DFT (r2SCAN) gives KDyW2O8 (C2/c) a m_e* of 4.00 mₑ. optPBE-vdW predicts that AlAs (P4_2/mnm) (-3.6% strain applied along the [110] axis) has a calculated lowest direct bandgap of 1.233 eV. Measurements on unstrained AlAs (F-43m) find a smallest direct gap of 3.13 eV (Γ point). r2SCAN+rVV10 with HSE06 band edges gives I41/a BaAu2O4(110) on R-3c InF3(0001) a valence band offset ΔE_v (positive if lower in InF3) of 4.69 eV and a conduction band offset ΔE_c (positive if lower in InF3) of 1.26 eV. r2SCAN+U predicts that Ni2Sc2O7 (Fd-3m) has a nickel electric field gradient (V_zz) of 1.02 ×10²¹ V/m², a Ni quadrupolar asymmetry parameter η_Q of 0.00, a magnitude of the Ni quadrupole coupling constant of 4.00 MHz, a highest-frequency Ni NQR line of 2.00 MHz, a scandium electric field gradient (V_zz) of -4.78 ×10²¹ V/m² and a Sc quadrupolar asymmetry parameter η_Q of 0.00. DFT (r2SCAN) predicts that YPO (Pnma) has an electronic density of states at the Fermi level N(E_F) of 0.002 per eV per atom. DFT (r2SCAN) predicts that GeSiC (P3m1) (at p = 12 GPa) (remark: without LO-TO splitting) has a highest-frequency Γ mode without LO–TO splitting of 788 cm-1. r2SCAN+rVV10 shifted to the HSE06 gap predicts that GdICl2 (C2/m) has a long-wavelength limit of the optical refractive index n_∞ of 1.82, an ion-clamped dielectric constant of 3.32, a refractive index at 589 nm of 1.86, a Δn (long-wavelength limit) of 0.088, a Δn(589 nm) of 0.101 and a reciprocal dispersive power of 31. TASK gives Cs3RbAs4H4 (P1) (at 3 GPa) a calculated lowest direct bandgap of 1.476 eV. WC predicts that RbCrVCl6 (P-31c) (+1.5% (0001) biaxial strain, out-of-plane dimension fixed) has a largest single-site spin moment (m_max) of 3.023 μ_B. DFT (r2SCAN) gives a neutral missing Cu atom in wurtzite-stannite Cu2ZnSiSe4 (in the copper-rich limit) a formation energy before relaxation of 0.25 eV. DFT-PBEsol predicts that a neutral missing F atom in LiBrF4 (I-4) (periodic cell with 48 atoms) has a calculated energy gap between occupied and unoccupied states of 1.008 eV. r2SCAN+rVV10 predicts that LaZrSe3 (C2/m) has a lanthanum electric field gradient (V_zz) of 2.15 ×10²¹ V/m², a La quadrupolar asymmetry parameter η_Q of 0.97, a magnitude of the La quadrupole coupling constant of 10.7 MHz, a highest-frequency La NQR line of 2.07 MHz, a zirconium electric field gradient (V_zz) of -3.99 ×10²¹ V/m² and a Zr quadrupolar asymmetry parameter η_Q of 0.18. DFT (r2SCAN) gives BaSr14Mg (Amm2) a Ba 5p orbital occupancy per atom of 6.0 and an occupied Ba 5p band center relative to the Fermi level of -14.62 eV. r2SCAN+rVV10 shifted to the HSE06 gap gives Cs5AgAs2 (R-3m) a long-wavelength limit of the optical refractive index n_∞ of 2.57, an ion-clamped dielectric constant of 6.62, a refractive index at 589 nm of 3.27, a Δn (long-wavelength limit) of 0.239, a Δn(589 nm) of 0.489 and a photon energy at which the direct absorption coefficient reaches 1 μm⁻¹ of 1.93 eV. r2SCAN+rVV10 predicts that Ba4PoSe3 (Pmmm) has an electron effective mass m_n* (density of states) of 0.77 mₑ, a conduction-band effective DOS at 300 K of 1.7e+19 cm^-3, an E_CB2 − E_CB1 of 0.01 eV, a hole effective mass of 0.62 mₑ, a hole density-of-states effective mass of 0.76 mₑ and an effective density of states for holes at T = 300 K of 1.7e+19 cm^-3. optB86b-vdW gives ScTiO (P4/nmm) a formation energy of -2.13 eV atom⁻¹. PBEsol+DMFT predicts that Sc2V2Ge2N (I4/mmm) has a largest long-lived d-shell local moment in the paramagnetic state of 0.443 μ_B and a max. instantaneous d moment of 1.888 μ_B. DFT (r2SCAN) predicts that Sr2Cu4AlGe3 (P-4m2) has an electronic density of states at the Fermi level N(E_F) of 0.41 per eV per atom. DFT (r2SCAN) predicts that TiNi (P31m) has an average net Bader charge per Ti atom of 1.28 e and an average net Bader charge per Ni atom of -1.28 e. r2SCAN+rVV10 predicts that KNa3Ga4Te6 (C2/m) has a formation energy of -0.77 eV atom⁻¹. r2SCAN+rVV10 gives needle-like SrHfSe3 a mean Sr Bader volume of 19.1 Å3, a mean Hf Bader volume of 13.2 Å3 and a mean Se Bader volume of 31.6 Å3. TASK gives HfSn3S5Se3 (R3m) a m_e* of 0.43 mₑ. DFT (r2SCAN) predicts that Sr2Ir12Si7 (P-3) has a C_abs/V of a small sphere in water (400–700 nm) of 14 μm²/μm³ and a C_abs/V of a small sphere in water (700–1350 nm) of 4.2 μm²/μm³. DFT (r2SCAN) predicts that RbAl3P6O20 (C222_1) has a B/G of 1.38, a longitudinal sound velocity of 6.46 km s⁻¹, a transverse sound velocity of 3.92 km s⁻¹, a Debye velocity of 4.33 km s⁻¹, a Debye temp. of 552 K and a minimum lattice thermal conductivity κ_min of 1.5 W/m·K.